Calculated properties

CuRhSnSe₄ (Imma), calculated at 300 K | r²SCAN | cubic-to-harmonic force ratio in percent at classical thermal displacements: 17 | four-phonon percentage of the total scattering rate of heat-carrying phonons: 6 | wave-like tunneling share of κL in percent: 4
Eu2Cd2As3 (C2/m) | r2SCAN+rVV10 | percentage of solar radiation absorbed by an opaque slab: 64 % | luminous transmittance T_lum for a 10 nm thin film: 40 % | hyperbolic bandwidth: 0.00 eV | average interband contribution to Im(ε) in the 800–2500 nm range: 7.7
Co₂MnSi(110)/copper cadmium germanium selenide (001) | r2SCAN+rVV10 | shortest interatomic distance across the interface: 2.28 Å | interface dipole barrier: 0.10 eV
potassium tetrathioantimonate (Cmc2₁) | r2SCAN and r2SCAN+rVV10 (remark: signs depend on the cell's orientation) | purely electronic Pockels coefficient r13: -3.38 pm/V | purely electronic Pockels coefficient r51: -3.41 pm/V | purely electronic Pockels coefficient r42: 2.60 pm/V | purely electronic Pockels coefficient r23: 2.63 pm/V | purely electronic Pockels coefficient r33: -0.51 pm/V